DFT results

When Ba6Bi2NS in Fm-3m is calculated with r2SCAN+rVV10, the energy above hull (E_hull) is 102 meV atom⁻¹, the atomisation energy per atom is 3.87 eV per atom, the total density of states (TDOS) at EF is 0.47 per eV per atom, the bare Sommerfeld coefficient is 11.1 mJ/(mol K²), the mass per unit volume is 5.74 g/cm^3 and the formation energy per atom including spin-orbit coupling is -1.227 eV per atom. We ran r²SCAN on MoZn5Al8 in I-4m2 and found that its energy above hull (E_hull) is 111 meV atom⁻¹, its atomisation energy per atom is 2.98 eV per atom, its total density of states (TDOS) at EF is 0.31 per eV per atom, its bare Sommerfeld coefficient is 10.2 mJ/(mol K²) and its mass per unit volume is 4.68 g/cm^3.